First-principles data

| Crystal | Space group | Theory | Remark | Magnetic moment [μB/formula unit] |
|---|---|---|---|---|
| o-lithium tetrahydroborate | - | DFT-r2SCAN | - | 0.00 |
| rhombohedral BaPt(BO3)2 | R-3 | DFT-r2SCAN | - | 0.00 |
| monoclinic Y3NiPd | C2/m | DFT-r2SCAN | - | 0.00 |
| hexagonal NbTcSi | P-62m | DFT-r2SCAN | - | 0.00 |
| monoclinic Cs2BaNpSe4 | P2/m | r2SCAN+rVV10 | - | 3.00 |
| orthorhombic SnPo | Pnma | vdW-DF-cx | - | 0.00 |
| triclinic Fe2ScSnO6 | P1 | r2SCAN+U | - | 1.0 |
| monoclinic nickel ditelluride (NiTe2) | C2/c | r2SCAN+rVV10 | - | 0.00 |
| YSbO2S | P21/m | DFT-PBE | - | 0.00 |
| rhombohedral Sc6Ni12IrPt3Si7 | R3m | DFT-r2SCAN | - | 0.00 |
| delafossite copper(I) ferrite | R-3m | DFT-r2SCAN | - | 0.00 |
| cubic ErPtBi | F-43m | DFT-r2SCAN | another spin order may be lower | 2.92 |
| α-boric oxide | P3_121 | DFT-r2SCAN | - | 0.00 |
| rhombohedral Pr3ZnPO4 | R-3m | DFT-r2SCAN | 4f moments left out | 0.00 |
| rhombohedral Ag5CoF8 | R-3m | PBE+U | another spin order may be lower | 4.00 |
| cubic Sr4Bi3Br | Pm-3m | r2SCAN+rVV10 | - | 0.00 |